{"formula": "InSn2I5", "sg": "I4/mcm", "xc": "r²SCAN+rVV10", "cell volume V [Å³]": 1170, "number of atoms in the cell": 32}
{"formula": "Zn3SeTe2", "sg": "Cmc2_1", "xc": "SevenNet-l3i5 (machine-learned potential)", "cell volume V [Å³]": 661.2, "number of formula units Z": 4}